First-principles data

Crystal; Symmetry; System; Theory; Result
FeHf2N; P6_3/mmc, #194; -; WC; "N(E) within ~0.2 eV of EF 0.428 states/eV per atom; near-EF spin polarization -2.01 %; highest spin magnetic moment among all atomic sites 1.004 Bohr magnetons"
GaGeZn2; R3m, #160; -; LDA (VWN); "N(E) within ~0.2 eV of EF 0.372 states/eV per atom; mean Fermi velocity ⟨vF⟩ 11.11 10⁵ m/s"
Te6V2Zr; C2/m, #12; -; MS0; "N(E) within ~0.2 eV of EF 0.396 states/eV per atom; near-EF spin polarization 29.48 %; highest spin magnetic moment among all atomic sites 1.713 Bohr magnetons"
PtTiY; P4/nmm, #129; using the YScPt cell parameters; rSCAN; N(E) within ~0.2 eV of EF 1.061 states/eV per atom
Ir3Se2Te4; C2/m; -1.5% uniaxial strain along [100]; DFT (r2SCAN); "N(E) within ~0.2 eV of EF 0.176 states/eV per atom; strain energy 2.885 meV per atom; σ_uniaxial (tensile > 0) -2.691 GPa"
MoSn5(100) slab; I4/mcm, #140; film thickness 3.6 Å; DFT (PBEsol); N(E) within ~0.2 eV of EF 0.913 states/eV per atom
C4SiSn5; Cm, #8; -; BEEF-vdW; N(E) within ~0.2 eV of EF 0.131 states/eV per atom
N4TaY3; Cmmm, #65; using the Sc3TaN4 cell parameters; DFT (PBEsol); N(E) within ~0.2 eV of EF 0.190 states/eV per atom